DFT results

With r2SCAN+rVV10, we obtain for the (010) surface of Nb2Pt3S8 (Pbam) a γ_surf of 0.45 J/m2.
With r2SCAN+rVV10, we obtain for the (11-26) facet of InSnTe2 (indium tin telluride) (No. 166) a γ_surf of 0.39 J/m2.
Calculations on the (010) facet of Ca2BiMnO6 (calcium bismuth manganese oxide) (No. 14) with r2SCAN meta-GGA (remark: perhaps lowered by a distortion) yield a γ_surf of 0.70 J/m2.
With r2SCAN meta-GGA, we obtain for the (10-10) facet of Lu2Fe3O7 (lutetium iron oxide) (No. 194) a γ_surf of 1.01 J/m2.
Calculations on C10H8CdClN3O2(010) surface (No. 2) (Cl termination above 2 H) with r2SCAN+rVV10 yield a γ_surf of 0.23 J/m2.
Calculations on the (21-31) surface of Y3ScO6 (R-3) with r2SCAN meta-GGA yield a γ_surf of 1.38 J/m2.
Calculations on the (0001) surface of Ba3Ta2VO9 (P-3m1) (ending in half a plane of V over Ba) with r2SCAN+U yield a γ_surf of 1.32 J/m2.
With DFT (PBEsol), we obtain for the (101) surface of CoNi2Si6 (Cmcm) (no spin) a γ_surf of 1.65 J/m2.